When the V_{La}⁰ defect in Hf2La2O7 [P2_1] (site 2a at 0.23 0.45 0.41, La-rich) is calculated with r2SCAN meta-GGA, the formation energy E_f is 13.05 eV.
When a neutral Zn vacancy (site 4 of 4) in HgZn2Te3 [Pm] (24-atom cell, from the pure elements) is calculated with r2SCAN+D3(BJ)-ATM+SOC, the formation energy E_f is 2.09 eV.